## BaCdTl3 (#107)
r2SCAN results
crystal density: 8.98 g/cc
energy relative to competing phases: 2 meV per atom
E_coh per atom: 2.20 eV/atom
DOS at E_F: 0.41 per eV per atom

## amorphous As31Ge28Se25Te16
r2SCAN+rVV10 results
remark: a learned potential made the glass
volumetric mass density: 4.83 g/cc

## Co2InAlO6 (#146)
r2SCAN+U results
crystal density: 6.20 g/cc
energy relative to competing phases: 104 meV per atom

## glassy Ga32.6Si3.5In3.1O60.7
r2SCAN+rVV10 results
remark: a learned potential made the glass
mass per unit volume: 5.054 g/cc
tensile modulus: 108.419 GPa
mean cation coordination number: 4.565
average nearest-neighbor bond length: 1.896 Å
formation energy E_f: -2.079 eV/atom